Calculated properties

compound & space group & case & theory & remark & result & experiment \\
\hline
Ag3In2SbSe6 & P-3m1 & - & r2SCAN meta-GGA & - & silver 4d density of states at the Fermi energy per eV per silver atom 0.044; indium 5s density of states at the Fermi energy per eV per indium atom 0.080; indium 5p density of states at the Fermi energy per eV per indium atom 0.012; antimony 5s density of states at the Fermi energy per eV per antimony atom 0.17; antimony 5p density of states at the Fermi energy per eV per antimony atom 0.039; selenium 4p density of states at the Fermi energy per eV per selenium atom 0.15 & - \\
Ba2OTe & Cmcm & temperature: 300 K & r²SCAN+rVV10 & - & lattice thermal conductivity (κ_l) along [100] 1.9 W/m-K; LTC along the b-axis 1.3 W/m-K; c-axis lattice thermal conductivity 1.2 W/m-K & - \\
LiH (lithium hydride) & P63/mmc & - & r2SCAN meta-GGA & - & high-frequency dielectric constant 3.25; lowest Γ-point optical vibrational wavenumber 349 1/cm; wavenumber of the highest vibrational mode at the Brillouin zone center with TO–LO splitting 1195 1/cm; average frequency of the IR-active modes 497 1/cm & LiH (Fm-3m): electronic permittivity = 3.6 (low temperature) \\
SrPt4P6 & C2/c & electrons in the conduction band & HSE06 + spin-orbit coupling & - & maximum PF/τ at 300 K with a Seebeck coefficient of at least 100 μV/K in magnitude 5.3 ×10¹⁰ W/(m K² s); maximum PF/τ at 600 K with a Seebeck coefficient of at least 100 μV/K in magnitude 17 ×10¹⁰ W/(m K² s) & - \\
R-3m Bi4Te3(01-15) covered by I4/mmm TaNi2(001) & - & - & r²SCAN+rVV10 & - & shortest film–substrate distance 2.49 Å; interfacial dipole energy 1.10 eV & - \\
a-Si45Te55 & - & - & r²SCAN+rVV10 & a learned potential made the glass & phonon heat capacity C_v(500 K) in the harmonic approximation 0.290 kJ/(kg K); phonon heat capacity C_v(600 K) in the harmonic approximation 0.293 kJ/(kg K) & - \\
Al2AmCl8 & P2/c & - & r²SCAN+rVV10 & - & distance between the nearest aluminum and chlorine atoms 2.15 Å; distance between the nearest americium and chlorine atoms 2.97 Å & - \\
Mg3Pd12Pt & P4/mmm & - & r2SCAN meta-GGA & - & palladium 4d density of states at the Fermi energy per eV per palladium atom 1.24; platinum 5d density of states at the Fermi energy per eV per platinum atom 1.80 & - \\